Computed values

When WCa2SrN4 (space group #31) is calculated with HSE06, the calculated band gap is 3.7 eV.
When CoYCsCl6 (space group #5) is calculated with r2SCAN+U+rVV10, the hole mass (along b) is 6.5 m_e, the hole mass (at 12° from the normal to the bc plane) is 8.3 m_e and the hole mass (at 12° from c) is 12 m_e.
We ran r²SCAN on Pt2Sr2Si (space group #15) and found that its mean Bader basin volume (Sr) is 19.0 Å³, its mean Bader basin volume (Pt) is 28.4 Å³ and its mean Bader basin volume (Si) is 20.4 Å³.
When negative charge carriers (e⁻) in trigonal yttrium oxide fluoride is calculated with HSE06+SOC, the Seebeck coefficient at 600 K (doping 1e+18 per cm³) is -720 μV/K, the Seebeck coefficient at 600 K (doping 1e+19 per cm³) is -522 μV/K, the Seebeck coefficient at 600 K (doping 1e+20 per cm³) is -323 μV/K and the Seebeck coefficient at 600 K (doping 1e+21 per cm³) is -128 μV/K.
We ran derived from displacements and Berry phases for the dielectric response (r2SCAN+U) on copper(II) metavanadate (space group #2) and found that its lowest polar vibration is 109 cm⁻¹.
When Hg2MgTl3F9 (space group #164) is calculated with r²SCAN, the energy above hull is 27 meV/atom, the cohesive energy is 3.29 eV/atom, the density is 8.11 g/cm³ and the formation energy with spin-orbit coupling is -2.124 eV/atom.
When W3TaHf4Si4 (space group #121) (-2.25% biaxial strain parallel to (001), zero out-of-plane strain) is calculated with PBEsol (remark: doubtful), the density of states within about 0.4 eV of the Fermi level is 0.450 states/eV per atom.
We ran r²SCAN on NbAuAl (space group I4mm) and found that its field gradient Vzz (Nb) is 5.16 ×10²¹ V/m², its field gradient's asymmetry (Nb) is 0.00, its quadrupole coupling size (Nb) is 39.9 MHz, its highest NQR line (Nb) is 6.65 MHz, its field gradient Vzz (Al) is -1.04 ×10²¹ V/m² and its field gradient's asymmetry (Al) is 0.00.